Q: What does MACE-MPA-0 (machine-learned potential) give for WMoRhAl9 in P312, No. 149?
A: The conventional cell volume (Z = 1) is 180.4 Å³ and the volume per atom is 15.03 Å³.

Task: estimate the DFT (r2SCAN) result for Nb2Al2GeSi in Pmma, No. 51.
Answer: cell volume 190.9 Å³ and number of atoms in the cell 12

Q: What does DFT (r2SCAN) give for SrPd3Sb in Imma, No. 74?
A: The cell volume V (Z = 4) is 454.0 Å³.

Task: estimate the DFT (PBEsol) result for HfCoNiSi2 in C2.
Answer: unit cell volume (30 atoms) 392.4 Å³

Q: What does DFT (PBEsol) give for Sc3Ga2N5 in Immm, No. 71?
A: The volume of the unit cell (20 atoms) is 209.4 Å³ and the volume per atom is 10.47 Å³.

Task: estimate the CHGNet 0.3.0 (machine-learned potential) result for infinite-layer YNiO2 in P4/mmm, No. 123.
Answer: volume of the unit cell 46.39 Å³ and number of formula units Z 1

Q: What does MACE-MPA-0 (machine-learned potential) give for Sr3PbSn2O9 in P-3m1?
A: The unit cell volume (Z = 1) is 217.9 Å³ and the volume per atom is 14.53 Å³.

Task: estimate the r2SCAN-L result for Pd3Au in Cmmm, No. 65.
Answer: unit cell volume 127.7 Å³ and number of atoms in the cell 8

Q: What does hybrid DFT (HSE06) give for Mn2PtSn in F-43m, No. 216 (remark: not the ground state)?
A: The volume of the unit cell (16 atoms) is 279.7 Å³.

Task: estimate the r2SCANh result for Sr24Ti7GeO40 in I-4m2.
Answer: cell volume V (144 atoms) 2163 Å³

Q: What does DFT (PBE) give for SrMnSi2 in I4/mmm?
A: The conventional cell volume is 341.3 Å³, the number of atoms in the cell is 16 and the volume per atom is 21.33 Å³.

Task: estimate the DFT (r2SCAN) result for K2EuSnI6 in C2, No. 5.
Answer: cell volume 953.0 Å³ and number of formula units Z 2